Task: estimate the r2SCAN+rVV10 result for a film of fcc platinum(100) on tetragonal cadmium silicon arsenide (110).
Answer: shortest interatomic distance across the interface 2.30 Å and interface dipole potential 1.58 eV

Task: estimate the r2SCAN+rVV10 result for Th2IrI2 in C2/m.
Answer: 6d-projected electron count per Th site in the occupied bands 2.6, EF-referenced center of mass of the occupied Th 6d partial DOS -2.99 eV, 5f-projected electron count per Th site in the occupied bands 0.5, EF-referenced center of mass of the occupied Th 5f partial DOS -2.63 eV, 5d-projected electron count per Ir site in the occupied bands 7.8 and EF-referenced center of mass of the occupied Ir 5d partial DOS -3.38 eV

Q: What does r2SCAN+D3(BJ) give for a nanosheet of SrTl2O2 in R-3m (2 layers)?
A: The cleaving energy is 0.38 J/m².

Task: estimate the DFT (r2SCAN) result for CaCuSn2 in Cmcm.
Answer: formation enthalpy -0.34 eV atom⁻¹